Crystal	Space group	measured	Theory	Result
pyrite iridium oxide	-	IrO2 (P42/mnm): linear thermal expansion coefficient 3.8 10⁻⁶/K (in the basal plane, 300 K)	r2SCAN	mean linear thermal expansion (100 K) 1.1 ppm/K; mean linear thermal expansion (200 K) 2.7 ppm/K; mean linear thermal expansion (300 K) 3.9 ppm/K; mean linear thermal expansion (400 K) 4.6 ppm/K; mean linear thermal expansion (500 K) 5.0 ppm/K; mean linear thermal expansion (700 K) 5.3 ppm/K
MnIr₃ intermetallic	Pm3̄m	-	r2SCAN	mean linear thermal expansion (100 K) 6.0 ppm/K; mean linear thermal expansion (200 K) 7.9 ppm/K; mean linear thermal expansion (300 K) 8.4 ppm/K; mean linear thermal expansion (400 K) 8.6 ppm/K; mean linear thermal expansion (500 K) 8.7 ppm/K; mean linear thermal expansion (700 K) 8.8 ppm/K
1T-tin diselenide	P3̄m1	-	r2SCAN+rVV10	mean linear thermal expansion (1000 K) 11.3 ppm/K; mean linear thermal expansion (1300 K) 11.3 ppm/K
Th2S3-type Ti2O3	Pnma	Ti2O3 (R-3c): linear thermal expansion coefficient -5.8 10⁻⁶/K (along a, 283 to 333 K)	r2SCAN+U	mean linear thermal expansion (100 K) 2.7 ppm/K; mean linear thermal expansion (200 K) 7.3 ppm/K; mean linear thermal expansion (300 K) 9.6 ppm/K; mean linear thermal expansion (400 K) 10.7 ppm/K; mean linear thermal expansion (500 K) 11.3 ppm/K; mean linear thermal expansion (700 K) 11.9 ppm/K